Simulation summary

With r2SCAN, we obtain for LaMnZn [P4/nmm] a volume of the conventional unit cell of 141.0 Å³ and a number of formula units Z of 2.